Calculated properties

Ga3(SeO4)2F5 in C2/c by a calculation of effective masses (r2SCAN on HSE06's structure, without spin-orbit coupling) -> conduction-band density of states effective mass 0.53 mₑ, m*_DOS,h 11.01 mₑ, direction-averaged hole mass 9.88 mₑ, minimum energy separation to the next conduction band for states near the CBM 0.62 eV, minimum directional electron effective mass 0.44 mₑ, largest principal value of the conduction-band effective mass tensor 0.60 mₑ
double perovskite Sr2NiUO6 by r2SCAN+U+rVV10, without spin-orbit coupling, at 300 K -> conduction-band density of states effective mass 39.99 mₑ, m*_DOS,h 2.26 mₑ
trigonal BaCaMgCd6P6 in P312, no. 149 by DFT-r2SCAN -> conduction-band density of states effective mass 0.24 mₑ, m*_DOS,h 0.83 mₑ, minimum energy separation to the next conduction band for states near the CBM 0.77 eV, minimum directional electron effective mass 0.18 mₑ, largest principal value of the conduction-band effective mass tensor 0.19 mₑ, magnitude of the exchange splitting of the conduction band edge 0.00 eV